When Ag₄AuBi (Pmma) is calculated with r2SCAN meta-GGA, the ΔE_hull is 99 meV atom⁻¹, the cohesive energy is 2.81 eV/atom, the density of states at the Fermi level is 0.25 per eV per atom, the band value of the electronic specific heat coefficient is 3.48 mJ/(mol K²), the density is 11.4 g/cm³ and the spin-orbit-corrected formation energy per atom is 0.073 eV/atom.
We ran r2SCAN meta-GGA on Y3Ni4Zn2 (Amm2) and found that its ΔE_hull is 54 meV atom⁻¹, its cohesive energy is 4.14 eV/atom, its density of states at the Fermi level is 0.70 per eV per atom, its band value of the electronic specific heat coefficient is 14.94 mJ/(mol K²) and its density is 6.82 g/cm³.